| Crystal | Space group | System | Functional | Bulk modulus K [GPa] |
|---|---|---|---|---|
| Ba2ScPd3As4 | P-4m2 | - | r²SCAN | 74 |
| Sc$_{4}$AgNi$_{2}$Cd intermetallic | R$\bar{3}$m | - | PBEsol | 100 |
| ordered FeSe$_{1.5}$S$_{0.5}$ | P2$_{1}$ | - | r2SCAN+rVV10 | 136 |
| LiVAs (lithium vanadium arsenide) | P4/nmm | - | r²SCAN | 57 |
| Zr$_{3}$Zn$_{2}$Ga$_{4}$ intermetallic | C2/m | - | r²SCAN | 121 |
| Ni$_{9}$Pt$_{7}$ intermetallic | R$\bar{3}$m | - | r²SCAN | 217 |
| barium trimolybdate | P2$_{1}$/c | - | r²SCAN | 51 |
| Y$_{3}$Mg$_{3}$RhIrCu | P$\bar{6}$ | - | r²SCAN | 82 |
| tantalum oxyphosphate | Pnma | without spin polarization | r2SCAN+U+rVV10 | 154 |
| MgCoSb (magnesium cobalt antimonide) | R$\bar{3}$m | - | r²SCAN | 78 |
| Cu$_{3}$AuAl$_{4}$Te$_{8}$ (copper gold aluminum telluride) | P1 | - | r2SCAN+rVV10 | 59 |
| BaMg$_{2}$Ag$_{4}$Zn intermetallic | R$\bar{3}$m | - | r²SCAN | 47 |
| Ba2Pt3AuSi4 | P-4m2 | - | r²SCAN | 97 |
| ordered Mg$_{0.2}$Hg$_{0.4}$Zn$_{0.4}$Se | I$\bar{4}$m2 | - | MACE-MPA-0 (machine-learned potential) | 46 |
| ScCrF$_{6}$ (scandium chromium fluoride) | Fm$\bar{3}$m | - | r2SCAN+U | 110 |
| Ba2MgBi2 | Cmc21 | - | r2SCAN+rVV10 | 30 |
| Sc$_{4}$MnAg$_{3}$ intermetallic | P4/mmm | - | r²SCAN | 80 |
| Y$_{2}$Pd$_{4}$Pt$_{2}$B (yttrium palladium platinum boride) | P4/mmm | - | r²SCAN | 155 |
| CaYAg2Ga4 | Amm2 | - | PET-MAD-S 1.6 (machine-learned potential) | 72 |
| CaTiGeO5 | C2/c | - | r²SCAN | 123 |
| BaPtSb$_{2}$ (barium platinum antimonide) | P2/m | - | r2SCAN+rVV10 | 52 |
| Li2HPO3·H2O | P21/c | - | r2SCAN+rVV10 | 35 |
| Zr$_{4}$RhGe (zirconium rhodium germanide) | I422 | - | r²SCAN | 130 |
| Mn4Co3Fe | P4/mmm | - | PBEsol | 229 |
| ZrTa$_{3}$ intermetallic | Fm$\bar{3}$m | - | AM05 | 175 |
| C$_{18}$H$_{18}$Bi$_{2}$Br$_{6}$S$_{4}$ | P$\bar{1}$ | - | r2SCAN+rVV10 | 12 |
| MgLa$_{2}$InN (magnesium lanthanum indium nitride) | P4/mmm | - | SevenNet-l3i5 (machine-learned potential) | 71 |
| Eu$_{3}$Al$_{2}$Ge$_{4}$ (europium aluminum germanide) | C2/m | - | r²SCAN | 56 |
| CoNi6Rh | P4/mmm | - | r²SCAN | 219 |
| La$_{2}$Bi$_{2}$Ti$_{3}$O$_{12}$ (lanthanum bismuth titanium oxide) | Fmm2 | - | r²SCAN | 99 |
| Cs$_{2}$ZnO$_{2}$ (cesium zinc oxide) | P2$_{1}$/c | - | r²SCAN | 31 |
| Fe$_{3}$Pt$_{2}$Pd intermetallic | P2/m | - | EAM (force field) | 201 |